| Compound | Space group | System | Theory | Result |
|---|---|---|---|---|
| Cu3SrBaO5 | Amm2 | (001) plane strained biaxially by -2% | MACE-MPA-0 (machine-learned potential) | energy relative to the unstrained cell 5.592 meV/atom; mean in-plane stress, positive in tension -3.159 GPa |
| Nb5Pb3 | Cmmm | - | hybrid DFT (HSE06) | lowest optical phonon at the zone centre (negative if imaginary) 69.25 cm⁻¹ |
| IrMo5V6 | Immm | - | the bands' velocities (r²SCAN, with PBEsol's spin-orbit correction) | plasma energy in r2SCAN 5.59 eV |
| CrLiCs2H6 | P-3m1 | ferromagnetic | hybrid DFT (HSE06) | largest spin moment on one atom 2.119 μB |
| Al2Te5 | C2/m | (1 0 -1) surface plane, terminated by half a plane of Te over Te and Te, from the bulk band edges | r²SCAN+rVV10 | surface ionization energy 4.91 eV |
| Pt3NiW | C2/c | - | DFT (r2SCAN) | states at the Fermi level per eV per atom of its element (W 5d) 0.93; states at the Fermi level per eV per atom of its element (Ni 3d) 1.07; states at the Fermi level per eV per atom of its element (Pt 5d) 0.50 |
| zinc-blende CdTe | F-43m | Cl on Te's site next to a vacancy of Cd | hybrid DFT (HSE06) | binding energy (positive if they attract) (Fermi level at the valence band's top) 0.62 eV; binding energy (positive if they attract) (Fermi level at mid-gap) 1.07 eV; binding energy (positive if they attract) (Fermi level at the conduction band's bottom) 1.07 eV; binding energy (positive if they attract) (between neutral defects) 1.69 eV |
| Pb4Hg3 | I4/mmm | - | DFT (r2SCAN) | energy of formation 0.03 eV/atom |